Calculated properties

crystal; symmetry; theory; elastic modulus c11 [GPa]; elastic modulus c12 [GPa]; elastic modulus c13 [GPa]; elastic modulus c22 [GPa]; elastic modulus c23 [GPa]; elastic modulus c33 [GPa]
La2IrCuGe4; Amm2; r²SCAN; 152; 69.8; 78.1; 142; 67.5; 175
Al2B2Fe2Pd; Cmmm; r²SCAN; 359; 153; 110; 291; 146; 334